Calculated properties

Crystal	Method	Remark	Result
Al(110) (Fm$\bar{3}$m)/La$_{2}$Si$_{2}$O$_{7}$(011) (P2$_{1}$/c) interface, fit 3	r2SCAN+rVV10	this method failed a lab check: work of separation	W$_{sep}$ 0.726 J m⁻²
ScPtSb(110) (F$\bar{4}$3m)/As$_{2}$Se$_{3}$(010) (P2$_{1}$/c) interface	r2SCAN+rVV10	-	W$_{sep}$ 0.97 J m⁻²; minimum atom–atom distance between film and substrate 2.57 Å; interface dipole (ID) -0.42 eV
PtTe(0001) (R$\bar{3}$m)/Nb$_{2}$GaC(0001) (P6$_{3}$/mmc) interface	r2SCAN+rVV10	-	W$_{sep}$ 2.53 J m⁻²; minimum atom–atom distance between film and substrate 2.69 Å; contact potential difference Φ(film) − Φ(substrate) 0.09 eV
Pnma Cr3C(010) on Pnma Ni2Si(101)	r2SCAN+rVV10	-	W$_{sep}$ 5.13 J m⁻²; minimum atom–atom distance between film and substrate 2.25 Å; contact potential difference Φ(film) − Φ(substrate) -0.781 eV
P63/m Si3N4(10-10) on P42/mnm ZnF2(100)	r2SCAN+rVV10	-	W$_{sep}$ 1.51 J m⁻²; minimum atom–atom distance between film and substrate 1.61 Å; interface dipole (ID) -1.63 eV
I4/mmm K2MgH4(001) on I4/mmm SnF4(001)	r2SCAN+rVV10	-	W$_{sep}$ 0.41 J m⁻²; minimum atom–atom distance between film and substrate 2.86 Å; interface dipole (ID) -3.56 eV
ζ-Fe2N-structured W$_{2}$C(111) with an Ir(111) overlayer	r2SCAN+rVV10	this method failed its lab check	W$_{sep}$ 4.31 J m⁻²; interfacial work of adhesion (bounded above by 2γ of the metal) 4.31 J m⁻²; Young contact angle θ$_{Y}$ 61 degrees
Fm-3m NaCl(100) on P41212 MgAs4(100), fit 3	r2SCAN+rVV10	-	W$_{sep}$ 0.213 J m⁻²; minimum atom–atom distance between film and substrate 2.52 Å; interface dipole (ID) -0.476 eV
TaC(100) (Fm$\bar{3}$m)/HfO$_{2}$(100) (Pca2$_{1}$) interface	r2SCAN+rVV10	this method failed a lab check: work of separation	W$_{sep}$ 2.01 J m⁻²
TaN(11$\bar{2}$0) (ε-TaN type) with a Cd(0001) overlayer	r2SCAN+rVV10	-	W$_{sep}$ 1.02 J m⁻²; interfacial work of adhesion (bounded above by 2γ of the metal) 0.919 J m⁻²; Young contact angle θ$_{Y}$ 0 degrees; interlayer distance at the interface 2.68 Å
rock salt-structured SrO(001) with a Ni(111) overlayer	r2SCAN+rVV10	this method failed a lab check: a work of adhesion's change between two substrates	W$_{sep}$ 0.970 J m⁻²; interfacial work of adhesion (bounded above by 2γ of the metal) 0.966 J m⁻²; Young contact angle θ$_{Y}$ 128 degrees
TiW(111) (Fd$\bar{3}$m) [bcc (111)]/Pd(110) (Fm$\bar{3}$m) interface, fit 4	r2SCAN+rVV10	-	W$_{sep}$ 6.16 J m⁻²; minimum atom–atom distance between film and substrate 2.45 Å; contact potential difference Φ(film) − Φ(substrate) -1.51 eV